Calculated properties

## amarantite Fe2O(SO4)2·7H2O
r2SCAN+U+rVV10 results
energy above hull: 0.0 meV/atom
density: 2.29 g/cm³
experiment: density = 2.2 g/cm³ (amarantite, 298 K)

## RaCeAgSe3 [Cmcm]
r2SCAN+rVV10 results
energy above hull: 0.0 meV/atom
cohesive energy: 4.67 eV/atom
density: 6.76 g/cm³
formation energy with spin-orbit coupling: -1.789 eV/atom